When Zr3AgGa3 (space group #12) is calculated with DFT (r2SCAN), the energy above hull is 77 meV/atom, the cohesive energy is 4.61 eV/atom, the states at Fermi level is 0.56 per eV per atom, the unenhanced Sommerfeld coefficient is 9.17 mJ/(mol K²) and the density is 7.41 g/cm³.